[r²SCAN] V5Fe6Zn in Immm, No. 71: magnetic polarization J = 0.48 T, P(E_F) = -13 %
[r²SCAN] Cs(BF4)2 in C2/m, No. 12: magnetic polarization J = 0.064 T
[r²SCAN] Ti4CN in P2/m, No. 10: magnetic polarization J = 0.16 T, P(E_F) = 32 %
[r²SCAN] CrMn2Ru in Fm-3m, No. 225: magnetic polarization J = 0.86 T, P(E_F) = 71 %